Simulation summary

Ba7BiSb2O2 [I4/mmm]; r2SCAN+rVV10; reflectivity for light of wavelength 450 nm: 31 %; reflectivity for light of wavelength 550 nm: 32 %; reflectivity for light of wavelength 633 nm: 28 %; reflectivity for light of wavelength 650 nm: 27 %
Ti₂V₃C₄ [C2/m]; r²SCAN; elastic stiffness constant C46: -15.8 GPa
Rh₅Zn₂Al [I4/mmm]; r²SCAN; reflectivity for light of wavelength 450 nm: 63 %; reflectivity for light of wavelength 550 nm: 64 %; reflectivity for light of wavelength 633 nm: 70 %; reflectivity for light of wavelength 650 nm: 70 %
YRhAl [Pnma]; r²SCAN; 400–700 nm absorption cross section per volume of a sphere in water in the small-particle limit: 16 μm²/μm³; 700–1350 nm absorption cross section per volume of a sphere in water in the small-particle limit: 4.8 μm²/μm³